First-principles data

| Compound | Space group | Method | Result |
|---|---|---|---|
| Y3Ni8Ir | R-3m | DFT-r2SCAN | resistivity times mean free path along worst axis 18.3 ×10⁻¹⁶ Ω m²; spin polarisation of current 0.0 % |
| Cr5As4 | I4/m | DFT-r2SCAN | resistivity times mean free path along worst axis 143 ×10⁻¹⁶ Ω m² |
| SrYIn | P4/nmm | DFT-r2SCAN | resistivity times mean free path along worst axis 74.9 ×10⁻¹⁶ Ω m² |
| Mg2Ir2Zn3 | C2/m | DFT-r2SCAN | resistivity times mean free path along worst axis 21.9 ×10⁻¹⁶ Ω m² |
| FeNi | I4_1/amd | DFT-r2SCAN | resistivity times mean free path along worst axis 8.49 ×10⁻¹⁶ Ω m²; spin polarisation of current 73 % |
| Nb3Ru4Al | P4/mmm | DFT-r2SCAN | resistivity times mean free path along worst axis 44.0 ×10⁻¹⁶ Ω m²; spin polarisation of current -4 % |
| CuInO3 | R3m | DFT-r2SCAN | resistivity times mean free path along worst axis 37.2 ×10⁻¹⁶ Ω m² |
| Ti3Fe5As4 | Pm | DFT-r2SCAN | resistivity times mean free path along worst axis 77.9 ×10⁻¹⁶ Ω m² |
| Y2Ni3P | Fmmm | DFT-r2SCAN | resistivity times mean free path along worst axis 33.1 ×10⁻¹⁶ Ω m² |
| Zr8Bi2S | C2/m | DFT-r2SCAN | resistivity times mean free path along worst axis 38.7 ×10⁻¹⁶ Ω m² |
| EuMnNH2 | P4/mmm | DFT-r2SCAN | resistivity times mean free path along worst axis 148 ×10⁻¹⁶ Ω m² |
| HfNb3Sn2C2 | P3m1 | DFT-r2SCAN | resistivity times mean free path along worst axis 31.3 ×10⁻¹⁶ Ω m² |
| La3Cu3Si | C2/m | DFT-r2SCAN | resistivity times mean free path along worst axis 39.5 ×10⁻¹⁶ Ω m²; spin polarisation of current -7 % |
| ScFe3Ge2 | P6/mmm | DFT-r2SCAN | resistivity times mean free path along worst axis 60.7 ×10⁻¹⁶ Ω m² |
| BaMgGaAl2 | Imm2 | DFT-r2SCAN | resistivity times mean free path along worst axis 32.5 ×10⁻¹⁶ Ω m² |
| La3Au4In2 | C2/m | DFT-r2SCAN | resistivity times mean free path along worst axis 24.1 ×10⁻¹⁶ Ω m² |